Computed values

Compound	Space group	Case	Method	Remark	Result
Cs2NaCu2Cl6	#12	-	r2SCAN+U+rVV10	-	computed bandgap energy 0.00 eV
La2YB10O19	C2	-	PBEsol	without LO-TO splitting	top zone-centre optical mode 1411 cm-1
Ta5Ag3	#12	under biaxial strain of +1.6% in the (010) plane, other dimensions fixed	EAM (force field)	-	strain-induced change in total energy 9.746 meV/atom; half-trace of the in-plane stress tensor (compression negative) 5.173 GPa
KCu3O2(AsO4)2	#12	-	r2SCAN	-	number of electrons in occupied 4p states per As atom 1.2; As 4p-band center vs. VBM (occupied states) -5.24 eV; number of electrons in occupied 2p states per O atom 4.9; O 2p-band center vs. VBM (occupied states) -3.40 eV
Rb2HgPdCl6	#139	-	r2SCAN + spin-orbit coupling	-	valence-band spin-splitting energy 0.00 meV; valence-band linear Rashba/Dresselhaus spin-splitting coefficient 0.00 eV Å; spin-orbit-induced spin splitting in the conduction band 0.00 meV; k-linear conduction-band spin-splitting coefficient 0.00 eV Å
YMn2P2	#139	-	r2SCAN	doubtful: it relaxed to a cell whose proportions differ from the given one's by over 8%	magnetic moment per atom 0.97 μB/atom
LaSiAl3	#107	lattice parameters set to LaGaAl3 values	LDA	-	computed bandgap energy 0.00 eV
Ir6Cu6Al11Ga	#8	well-separated dopants	HSE06	-	density of states within about 0.4 eV of the Fermi energy 0.067 states/eV per atom